DFT results

rutile F2Mg [P4_2/mnm, #136] by PBE+D3(BJ) => conventional cell volume 66.90 Å³, number of formula units Z 2
orthorhombic CuS3ScSr [Cmcm, #63] by BLYP => conventional cell volume (24 atoms) 520.1 Å³, volume per atom 21.67 Å³
BaFe2S3 [Amm2] by r2SCAN => volume of the conventional unit cell (Z = 4) 538.6 Å³
2H-CSi by PBE => unit-cell volume (Z = 2) 42.00 Å³
triclinic AsCd2GeP3Si [P1, #1] by HSE06 => unit-cell volume 179.9 Å³, number of formula units Z 1
tetragonal TaTi4W5 [P4/mmm, #123] by optPBE-vdW => unit cell volume 163.4 Å³, number of formula units Z 1
tetragonal Au7Ba2Mg [P-4m2, #115] by r2SCAN => conventional cell volume (Z = 1) 243.2 Å³
cubic AlNiPdRh [F-43m, #216] by PBEsol => unit cell volume (16 atoms) 206.9 Å³
rhombohedral GaO2Ta [R-3m, #166] by PBEsol => unit cell volume (hexagonal axes, 12 atoms) 153.0 Å³
NiCr2S4 [C2/m] by r2SCAN => unit cell volume (14 atoms) 228.5 Å³
CoPdNi2Ge4 [Pm] by LDA => unit-cell volume (8 atoms) 106.9 Å³
monoclinic ordered SrBr0.25Cl1.75 [Pm, #6] by PET-OMAD-S+D3(BJ) (machine-learned potential) => conventional cell volume 341.2 Å³, number of atoms in the cell 12
rhombohedral AgBiSe2 [R-3m, #166] by r2SCAN+rVV10 => unit cell volume (hexagonal axes, 12 atoms) 292.7 Å³
orthorhombic AlNSc3 [Cmmm, #65] by MACE-MPA-0 (machine-learned potential) => unit-cell volume (Z = 4) 345.6 Å³, volume per atom 17.28 Å³
monoclinic Sc5SnTe5 [C2/m, #12] by r2SCAN => unit cell volume (Z = 2) 606.2 Å³
orthorhombic La2TeTl [Cmcm, #63] by PBEsol => unit cell volume (16 atoms) 517.8 Å³, volume per atom 32.36 Å³
monoclinic SSn4Sr2Te5 [C2/m, #12] by PBEsol => unit-cell volume 757.3 Å³, number of formula units Z 2
triclinic H3Na3O8P2 [P1, #1] by r2SCAN => unit-cell volume 191.2 Å³, number of formula units Z 1
ZrV(PO4)2 [C2/m] by r2SCAN+U => volume of the unit cell 286.1 Å³, number of formula units Z 2
rhombohedral AlF6Li2Na [R-3, #148] by r2SCAN+rVV10 => unit-cell volume (hexagonal axes, 30 atoms) 306.6 Å³
monoclinic Br2Cr [C2/m, #12] by r2SCAN+U+rVV10 => unit cell volume 160.2 Å³, number of formula units Z 2
trigonal Al2B2NP3 [P3m1, #156] by PBEsol => cell volume 106.5 Å³, number of atoms in the cell 8
tetragonal ordered PbS0.2Se0.4Te0.4 [I4mm, #107] by r2SCAN => cell volume V (20 atoms) 631.7 Å³
hexagonal Al3Si [P6_3/mmc, #194] by TPSS => cell volume 125.1 Å³, number of formula units Z 2
rhombohedral AsOScZn [R-3m, #166] by MACE-MPA-0 (machine-learned potential) => volume of the conventional unit cell (hexagonal axes) 383.9 Å³, number of atoms in the cell 24, volume per atom 16.00 Å³
tetragonal KNaO8Re2 [I-4, #82] by r2SCAN => unit cell volume 371.5 Å³, number of formula units Z 2
orthorhombic CuI4SrTl [Pnma, #62] by r2SCAN+rVV10 => unit cell volume (28 atoms) 1039 Å³
monoclinic As2YZr [C2/m, #12] by HSE12 => volume of the conventional unit cell (Z = 2) 175.4 Å³, volume per atom 21.93 Å³
orthorhombic GeHfO8Zr2 [C222, #21] by SevenNet-0 (machine-learned potential) => volume of the conventional unit cell 329.2 Å³, number of atoms in the cell 24
hexagonal AsSc2Te [P6_3/mmc, #194] by HSE12 => cell volume V (Z = 2) 180.4 Å³, volume per atom 22.55 Å³
cubic O3Rb2Sn2 [I2_13, #199] by r2SCAN => unit cell volume (28 atoms) 651.8 Å³
BaMoSbO6 [P312] by r2SCAN => unit-cell volume (9 atoms) 140.8 Å³